First-principles data

Q: What does r2SCAN+rVV10 give for neutral interstitial Fe in Fe₂Sr₂OSe₂F₂ in I4/mmm (cell size N_atoms = 36)?
A: The electronic DOS in a window of about ±0.4 eV centered on the Fermi energy is 0.193 states/eV per atom, the spin polarization around the Fermi energy is -97.60 %, the total magnetization of the cell is 34 μ_B and the highest spin magnetic moment among all atomic sites is 3.381 μ_B.

Q: What does DFT (r2SCAN) give for TaCa₂O₃ in C2/m (remark: doubtful: a missing or small moment may come from starting with too little spin, or none)?
A: The electronic DOS in a window of about ±0.4 eV centered on the Fermi energy is 0.209 states/eV per atom.

Q: What does DFT-PBEsol give for Co5CuAl6 in Cmmm?
A: The electronic DOS in a window of about ±0.4 eV centered on the Fermi energy is 0.545 states/eV per atom, the spin polarization around the Fermi energy is 6.17 %, the G_H is 78.62 GPa, the E_Hill is 205.6 GPa, the highest spin magnetic moment among all atomic sites is 0.220 μ_B and the ν_H is 0.308.

Task: estimate the WC result for InNi₉Sb₂ in P3̄m1.
Answer: electronic DOS in a window of about ±0.4 eV centered on the Fermi energy 0.696 states/eV per atom

Q: What does WC give for AlPd₆Ba₂As in R3̄m?
A: The electronic DOS in a window of about ±0.4 eV centered on the Fermi energy is 0.379 states/eV per atom.

Task: estimate the DFT-PBEsol result for AuSr₈N₄ in R3̄m (sheared by +1.2% between the [112̄0] and [0001] axes).
Answer: electronic DOS in a window of about ±0.4 eV centered on the Fermi energy 0.273 states/eV per atom, strain energy E_s 0.102 meV/atom and shear stress component 0.102 GPa

Q: What does DFT-PBEsol give for Ni₅Co₅Fe₂ in C2/m?
A: The electronic DOS in a window of about ±0.4 eV centered on the Fermi energy is 1.057 states/eV per atom, the spin polarization around the Fermi energy is -55.79 %, the G_H is 107.2 GPa, the E_Hill is 278.1 GPa, the highest spin magnetic moment among all atomic sites is 2.651 μ_B and the ν_H is 0.297.

Q: What does DFT (r2SCAN) give for a Se-on-O substitution in ZnCu₆O₈ in I4/mmm (on 1 of 16 sublattice sites)?
A: The electronic DOS in a window of about ±0.4 eV centered on the Fermi energy is 0.428 states/eV per atom.

Q: What does DFT (LDA) give for AlHf₇C₂N₂ in Pmm2 (+1.5% isotropic strain within the (001) plane)?
A: The electronic DOS in a window of about ±0.4 eV centered on the Fermi energy is 0.506 states/eV per atom.

Q: What does HISS give for a Zn-on-Si substitution (next to 2 Si and 6 Zr) in ZrSi₂ in C2/c (on 1 of 20 sublattice sites)?
A: The electronic DOS in a window of about ±0.4 eV centered on the Fermi energy is 0.153 states/eV per atom.

Q: What does rVV10 give for a neutral W-on-Se antisite (site 3 of 7) in W2Re2SSe7 in P1 (24-atom cell) (remark: doubtful: the cells may differ in a second way, such as a distortion that only some of them made, so their differences needn't come from the stated change)?
A: The electronic DOS in a window of about ±0.4 eV centered on the Fermi energy is 0.441 states/eV per atom.

Q: What does DFT-PBEsol give for a Cu-on-Pt substitution (site 1 of 4) in Pd₂Pt₉Ru in P4/mmm (on 1 of 18 sublattice sites)?
A: The electronic DOS in a window of about ±0.4 eV centered on the Fermi energy is 1.356 states/eV per atom.